First-principles data

## La$_{4}$O$_{4}$Se$_{3}$ (space group #38)
r²SCAN + spin-orbit coupling results
undoped conductivity over relaxation time (a, 900 K): 0.0010 ×10¹⁸ per Ω m s
undoped conductivity over relaxation time (b, 900 K): 4e-05 ×10¹⁸ per Ω m s
undoped conductivity over relaxation time (c, 900 K): 1.1e-05 ×10¹⁸ per Ω m s

## AgZnGaS$_{3}$ (silver zinc gallium sulfide) (space group #8)
r²SCAN + spin-orbit coupling results
undoped conductivity over relaxation time (best conducting, 900 K): 0.0044 ×10¹⁸ per Ω m s
undoped conductivity over relaxation time (second, 900 K): 0.0026 ×10¹⁸ per Ω m s
undoped conductivity over relaxation time (third, 900 K): 0.0023 ×10¹⁸ per Ω m s

## TiIrZnAl (space group F-43m)
r²SCAN + spin-orbit coupling results
remark: The undoped crystal's own electrons and holes change the coefficient by 10 μV/K or more up to 10¹⁹ per cm³ at 600 K and up to 10²⁰ at 900 K, and the second set's often at heavier doping and lower temperature too. Those values hang on the gap, and on giving electrons and holes the same relaxation time. HSE06 gives these bands a gap of 0.71 eV
undoped conductivity over relaxation time (300 K): 0.0027 ×10¹⁸ per Ω m s
undoped conductivity over relaxation time (600 K): 0.36 ×10¹⁸ per Ω m s
undoped conductivity over relaxation time (900 K): 2.5 ×10¹⁸ per Ω m s

## MoSeS (space group #164)
HSE06 + spin-orbit coupling results
undoped conductivity over relaxation time (600 K): 4.6e-05 ×10¹⁸ per Ω m s
undoped conductivity over relaxation time (900 K): 0.0048 ×10¹⁸ per Ω m s

## Al$_{3}$AsTe$_{3}$ (space group #8)
r²SCAN + spin-orbit coupling results
remark: The undoped crystal's own electrons and holes change the coefficient by 10 μV/K or more up to 10¹⁹ per cm³ at 900 K, and the second set's often at heavier doping and lower temperature too. Those values hang on the gap, and on giving electrons and holes the same relaxation time. r2SCAN usually makes a gap too narrow. HSE06 gives these bands a gap of 1.13 eV
undoped conductivity over relaxation time (best conducting, 600 K): 0.0049 ×10¹⁸ per Ω m s
undoped conductivity over relaxation time (best conducting, 900 K): 0.13 ×10¹⁸ per Ω m s
undoped conductivity over relaxation time (second, 600 K): 0.0041 ×10¹⁸ per Ω m s
undoped conductivity over relaxation time (second, 900 K): 0.10 ×10¹⁸ per Ω m s
undoped conductivity over relaxation time (third, 600 K): 0.0012 ×10¹⁸ per Ω m s
undoped conductivity over relaxation time (third, 900 K): 0.030 ×10¹⁸ per Ω m s

## CuInTiS$_{4}$ (copper indium titanium sulfide) (space group #74)
HSE06 + spin-orbit coupling results
undoped conductivity over relaxation time (a, 300 K): 4e-05 ×10¹⁸ per Ω m s
undoped conductivity over relaxation time (a, 600 K): 0.029 ×10¹⁸ per Ω m s
undoped conductivity over relaxation time (a, 900 K): 0.36 ×10¹⁸ per Ω m s
undoped conductivity over relaxation time (b, 300 K): 1.3e-05 ×10¹⁸ per Ω m s
undoped conductivity over relaxation time (b, 600 K): 0.012 ×10¹⁸ per Ω m s
undoped conductivity over relaxation time (b, 900 K): 0.18 ×10¹⁸ per Ω m s

## 1T-PtS2 (space group P-3m1)
r²SCAN + spin-orbit coupling results
remark: The undoped crystal's own electrons and holes change the coefficient by 10 μV/K or more up to 10¹⁸ per cm³ at 600 K and up to 10¹⁹ at 900 K, and the second set's often at heavier doping and lower temperature too. Those values, of which some even have their sign reversed, hang on the gap, and on giving electrons and holes the same relaxation time. r2SCAN usually makes a gap too narrow. HSE06 gives these bands a gap of 1.30 eV
undoped conductivity over relaxation time (600 K): 0.0067 ×10¹⁸ per Ω m s
undoped conductivity over relaxation time (900 K): 0.20 ×10¹⁸ per Ω m s

## CdP$_{4}$ (cadmium phosphide) (space group #14)
r²SCAN + spin-orbit coupling results
remark: The undoped crystal's own electrons and holes change the coefficient by 10 μV/K or more up to 10¹⁹ per cm³ at 900 K, and the second set's often at heavier doping and lower temperature too. Those values hang on the gap, and on giving electrons and holes the same relaxation time. r2SCAN usually makes a gap too narrow. HSE06 gives these bands a gap of 1.03 eV
undoped conductivity over relaxation time (third, 300 K): 7.4e-06 ×10¹⁸ per Ω m s
undoped conductivity over relaxation time (third, 600 K): 0.0083 ×10¹⁸ per Ω m s
undoped conductivity over relaxation time (third, 900 K): 0.11 ×10¹⁸ per Ω m s

## stannite Cu$_{2}$CdSiTe$_{4}$ (space group #121)
r²SCAN + spin-orbit coupling results
remark: The undoped crystal's own electrons and holes change the coefficient by 10 μV/K or more up to 10¹⁸ per cm³ at 600 K and up to 10¹⁹ at 900 K, and the second set's often at heavier doping and lower temperature too. Those values hang on the gap, and on giving electrons and holes the same relaxation time. r2SCAN usually makes a gap too narrow. HSE06 gives these bands a gap of 1.10 eV
undoped conductivity over relaxation time (a, 300 K): 1.5e-05 ×10¹⁸ per Ω m s
undoped conductivity over relaxation time (a, 600 K): 0.015 ×10¹⁸ per Ω m s
undoped conductivity over relaxation time (a, 900 K): 0.20 ×10¹⁸ per Ω m s
undoped conductivity over relaxation time (c, 300 K): 1.3e-05 ×10¹⁸ per Ω m s
undoped conductivity over relaxation time (c, 600 K): 0.013 ×10¹⁸ per Ω m s
undoped conductivity over relaxation time (c, 900 K): 0.17 ×10¹⁸ per Ω m s

## CuRhO$_{2}$ (copper rhodium oxide) (space group #194)
r²SCAN + spin-orbit coupling results
remark: The undoped crystal's own electrons and holes change the coefficient by 10 μV/K or more up to 10¹⁹ per cm³ at 900 K, and the second set's often at heavier doping and lower temperature too. Those values, of which some even have their sign reversed, hang on the gap, and on giving electrons and holes the same relaxation time. r2SCAN usually makes a gap too narrow. HSE06 gives these bands a gap of 2.25 eV
undoped conductivity over relaxation time (a, 600 K): 0.0017 ×10¹⁸ per Ω m s
undoped conductivity over relaxation time (a, 900 K): 0.073 ×10¹⁸ per Ω m s
undoped conductivity over relaxation time (c, 600 K): 0.0015 ×10¹⁸ per Ω m s
undoped conductivity over relaxation time (c, 900 K): 0.066 ×10¹⁸ per Ω m s

## chalcopyrite CuBSe2 (space group I-42d)
r²SCAN + spin-orbit coupling results
undoped conductivity over relaxation time (900 K): 0.00015 ×10¹⁸ per Ω m s

## Sb$_{2}$S$_{3}$ (space group #14)
r²SCAN + spin-orbit coupling results
undoped conductivity over relaxation time (best conducting, 900 K): 0.00022 ×10¹⁸ per Ω m s
undoped conductivity over relaxation time (second, 900 K): 0.00012 ×10¹⁸ per Ω m s
undoped conductivity over relaxation time (third, 900 K): 0.00011 ×10¹⁸ per Ω m s

## Y2Ag2Te3Se (space group Cm)
r²SCAN + spin-orbit coupling results
remark: The undoped crystal's own electrons and holes change the coefficient by 10 μV/K or more up to 10¹⁸ per cm³ at 900 K, and the second set's often at heavier doping and lower temperature too. Those values hang on the gap, and on giving electrons and holes the same relaxation time. r2SCAN usually makes a gap too narrow. HSE06 gives these bands a gap of 1.23 eV
undoped conductivity over relaxation time (600 K): 0.00062 ×10¹⁸ per Ω m s
undoped conductivity over relaxation time (900 K): 0.021 ×10¹⁸ per Ω m s

## YZnPO (space group R-3m)
r²SCAN + spin-orbit coupling results
undoped conductivity over relaxation time (900 K): 0.0011 ×10¹⁸ per Ω m s

## YMoB$_{4}$ (yttrium molybdenum boride) (space group #55)
HSE06 + spin-orbit coupling results
undoped conductivity over relaxation time (c, 300 K): 0.00022 ×10¹⁸ per Ω m s
undoped conductivity over relaxation time (c, 600 K): 0.14 ×10¹⁸ per Ω m s
undoped conductivity over relaxation time (c, 900 K): 1.4 ×10¹⁸ per Ω m s

## CuAuS4 (space group P2/c)
r²SCAN + spin-orbit coupling results
remark: The undoped crystal's own electrons and holes change the coefficient by 10 μV/K or more up to 10¹⁸ per cm³ at 300 K, up to 10¹⁹ at 600 K and up to 10²⁰ at 900 K, and the second set's often at heavier doping and lower temperature too. Those values, of which some even have their sign reversed, hang on the gap, and on giving electrons and holes the same relaxation time. r2SCAN usually makes a gap too narrow. HSE06 gives these bands a gap of 0.71 eV
undoped conductivity over relaxation time (third, 300 K): 0.025 ×10¹⁸ per Ω m s
undoped conductivity over relaxation time (third, 600 K): 0.53 ×10¹⁸ per Ω m s
undoped conductivity over relaxation time (third, 900 K): 1.9 ×10¹⁸ per Ω m s